Simulation summary

With PBEsol+DMFT, we obtain for Ru3Si in Fm-3m, no. 225 (in the unit cell of Fe3Si) a Sommerfeld parameter γ of 18.104 mJ/(mol K²). Calculations on GaV2C MAX phase with DFT-r2SCAN yield a hull distance of 0.0 meV atom⁻¹, a cohesive energy (E_coh) of 5.54 eV per atom, a density of states at the Fermi level of 0.58 per eV per atom, a bare linear specific-heat coefficient γb of 5.48 mJ/(mol K²) and a ρ of 6.48 g/cm3. Measurements on it find a density of 6.39 g/cm³ (theoretical density from lattice parameters). Calculations on La2Fe12P7 in Pm with DFT-r2SCAN yield a hull distance of 91 meV atom⁻¹, a cohesive energy (E_coh) of 4.67 eV per atom, a density of states at the Fermi level of 0.47 per eV per atom, a bare linear specific-heat coefficient γb of 23.5 mJ/(mol K²) and a ρ of 6.75 g/cm3. Calculations on ABW-type AlRbSiO4 with DFT-r2SCAN yield a phonon contribution to the entropy (T = 50 K) of 18.2 J/(mol K), a phonon contribution to the entropy (T = 100 K) of 48.3 J/(mol K), a phonon contribution to the entropy (T = 200 K) of 100.1 J/(mol K), a phonon contribution to the entropy (T = 298 K) of 142.8 J/(mol K), a phonon contribution to the entropy (T = 600 K) of 238.7 J/(mol K) and a phonon contribution to the entropy (T = 1000 K) of 319.9 J/(mol K). Calculations on Ag2SrBaP2 in P-3m1, no. 164 with DFT-PBEsol yield a 298.15 K entropy of 232.56 J/(mol K). With DFT-r2SCAN, we obtain for PtBaAsO6 in P312, no. 149 a hull distance of 75 meV atom⁻¹, a cohesive energy (E_coh) of 4.60 eV per atom, a density of states at the Fermi level of 0.14 per eV per atom, a bare linear specific-heat coefficient γb of 2.97 mJ/(mol K²), a ρ of 6.40 g/cm3 and an E_form (SOC) of -1.542 eV per atom. Calculations on Ru3V2Nb in Pmma, no. 51 with DFT-r2SCAN yield a cohesive energy (E_coh) of 6.05 eV per atom, a density of states at the Fermi level of 0.41 per eV per atom, a bare linear specific-heat coefficient γb of 5.76 mJ/(mol K²) and a ρ of 9.62 g/cm3. With DFT-r2SCAN, we obtain for IrRuSrB2 in I-4m2, no. 119 a hull distance of 18 meV atom⁻¹, a cohesive energy (E_coh) of 6.07 eV per atom, a density of states at the Fermi level of 0.30 per eV per atom, a bare linear specific-heat coefficient γb of 3.60 mJ/(mol K²), a ρ of 8.01 g/cm3 and an E_form (SOC) of -0.541 eV per atom. Calculations on Al4Pt2W2Nb in C222, no. 21 (at 8 GPa) with PBEsol+DMFT yield a Sommerfeld parameter γ of 13.302 mJ/(mol K²). With DFT-r2SCAN, we obtain for RhBa4Sb in C2/c, no. 15 a hull distance of 99 meV atom⁻¹, a cohesive energy (E_coh) of 3.29 eV per atom, a density of states at the Fermi level of 0.63 per eV per atom, a bare linear specific-heat coefficient γb of 8.94 mJ/(mol K²), a ρ of 5.12 g/cm3 and an E_form (SOC) of -0.605 eV per atom. Calculations on Rb8Tl11 in R-3c with DFT-r2SCAN yield a hull distance of 0.0 meV atom⁻¹, a cohesive energy (E_coh) of 1.72 eV per atom, a density of states at the Fermi level of 0.22 per eV per atom, a bare linear specific-heat coefficient γb of 9.7 mJ/(mol K²), a ρ of 5.89 g/cm3 and an E_form (SOC) of -0.234 eV per atom. With DFT-r2SCAN, we obtain for RuCrV2 in P4/mmm, no. 123 a hull distance of 19 meV atom⁻¹, a cohesive energy (E_coh) of 5.04 eV per atom, a density of states at the Fermi level of 0.54 per eV per atom, a bare linear specific-heat coefficient γb of 5.08 mJ/(mol K²) and a ρ of 8.20 g/cm3. Calculations on Ba6Cu2Sn7 in C2/m with DFT-r2SCAN yield a hull distance of 91 meV atom⁻¹, a cohesive energy (E_coh) of 3.47 eV per atom, a density of states at the Fermi level of 0.61 per eV per atom, a bare linear specific-heat coefficient γb of 21.6 mJ/(mol K²), a ρ of 5.87 g/cm3 and an E_form (SOC) of -0.616 eV per atom. Calculations on RuAl3 in Pm-3n with PBEsol+DMFT yield a Sommerfeld parameter γ of 3.572 mJ/(mol K²). Calculations on TiMn2Ge in Fm-3m, no. 225 with DFT-r2SCAN yield a hull distance of 160 meV atom⁻¹, a cohesive energy (E_coh) of 4.03 eV per atom, a density of states at the Fermi level of 0.56 per eV per atom, a bare linear specific-heat coefficient γb of 5.28 mJ/(mol K²) and a ρ of 6.83 g/cm3. With DFT-r2SCAN, we obtain for GaZnSr4 in P-1, no. 2 a hull distance of 41 meV atom⁻¹, a cohesive energy (E_coh) of 2.11 eV per atom, a density of states at the Fermi level of 0.66 per eV per atom, a bare linear specific-heat coefficient γb of 9.36 mJ/(mol K²) and a ρ of 3.47 g/cm3. Calculations on CoCu5 in P4/mmm (+1.5% uniaxial strain along [001]) with PBEsol+DMFT yield a Sommerfeld parameter γ of 35.562 mJ/(mol K²). Calculations on W5TaTi2 in C2/m, no. 12 with PBEsol+DMFT yield a Sommerfeld parameter γ of 19.344 mJ/(mol K²). With DFT-r2SCAN, we obtain for In4PtPd15 in P4/mmm, no. 123 a hull distance of 25 meV atom⁻¹, a cohesive energy (E_coh) of 4.23 eV per atom, a density of states at the Fermi level of 0.88 per eV per atom, a bare linear specific-heat coefficient γb of 41.4 mJ/(mol K²), a ρ of 11.85 g/cm3 and an E_form (SOC) of -0.388 eV per atom. With PBEsol+DMFT, we obtain for Co2Ta3 in I4/mmm, no. 139 a Sommerfeld parameter γ of 17.800 mJ/(mol K²). Calculations on SnK8Sb4 in Fd-3m, no. 227 with r2SCAN+rVV10 yield a constant-volume heat capacity (Cv, 50 K) of 181 J/(mol K), a constant-volume heat capacity (Cv, 100 K) of 273 J/(mol K), a constant-volume heat capacity (Cv, 200 K) of 311 J/(mol K), a constant-volume heat capacity (Cv, 298 K) of 317 J/(mol K), a constant-volume heat capacity (Cv, 600 K) of 322 J/(mol K) and a constant-volume heat capacity (Cv, 1000 K) of 324 J/(mol K). With DFT-r2SCAN, we obtain for Rh5Pt12Ag in C2/m a hull distance of 31 meV atom⁻¹, a cohesive energy (E_coh) of 5.46 eV per atom, a density of states at the Fermi level of 1.20 per eV per atom, a bare linear specific-heat coefficient γb of 50.8 mJ/(mol K²), a ρ of 18.18 g/cm3 and an E_form (SOC) of -0.004 eV per atom. Calculations on Sb-doped CuBi (Sb on 6/12 Bi sites) with DFT-r2SCAN yield a volume change on formation from the elements of -3.88 %, a heat of formation of 0.0544 eV/atom and an E_hull (compound itself excluded from the hull) of 0.055 eV/atom. With DFT-r2SCAN, we obtain for mückeite (NiCuBiS3) a constant-volume heat capacity (Cv, 50 K) of 41.4 J/(mol K), a constant-volume heat capacity (Cv, 100 K) of 81.0 J/(mol K), a constant-volume heat capacity (Cv, 200 K) of 122.4 J/(mol K), a constant-volume heat capacity (Cv, 298 K) of 136.2 J/(mol K), a constant-volume heat capacity (Cv, 600 K) of 145.8 J/(mol K) and a constant-volume heat capacity (Cv, 1000 K) of 148.2 J/(mol K).